Simulation summary

| crystal | space group | method | result |
|---|---|---|---|
| TaIr2 | Fd-3m | r²SCAN | cell volume V (Z = 8) 380.3 Å³; volume per atom 15.85 Å³ |
| cubic Fe | Fd-3m | PET-OMat-S (machine-learned potential) | volume of the conventional unit cell 287.9 Å³; number of atoms in the cell 24; volume per atom 12.00 Å³ |
| WV3C4 | P-6m2 | r²SCAN | volume of the conventional unit cell (8 atoms) 76.35 Å³; volume per atom 9.543 Å³ |
| monoclinic Bi3SbO6 | Pc | SevenNet-0 (machine-learned potential) | unit cell volume 339.9 Å³; number of atoms in the cell 20; volume per atom 16.99 Å³ |
| hexagonal KNb3O6 | P6322 | r2SCAN+rVV10 | unit-cell volume 303.4 Å³; number of atoms in the cell 20 |
| normal spinel Mg2SnO4 | Fd-3m | PET-OMAD-S+D3(BJ) (machine-learned potential) | volume of the conventional unit cell (Z = 8) 620.3 Å³ |
| TiNi3 | Pmmn | HSE06 | conventional cell volume 91.29 Å³; number of formula units Z 2 |
| trigonal Zr2O | P-3m1 | PBEsol | volume of the unit cell (Z = 1) 47.16 Å³ |
| hexagonal TiTe | P-6m2 | revTPSS | cell volume (Z = 1) 41.18 Å³ |
| monoclinic Rh2O2F3 | C2/c | r²SCAN | unit cell volume (Z = 4) 307.2 Å³ |
| tetragonal Nb3Cr | P4/mmm | PBEsol | volume of the unit cell 63.67 Å³; number of atoms in the cell 4; volume per atom 15.92 Å³ |
| rhombohedral BaAl2PbO6 | R-3 | SevenNet-0 (machine-learned potential) | cell volume (hexagonal axes) 459.4 Å³; number of atoms in the cell 30 |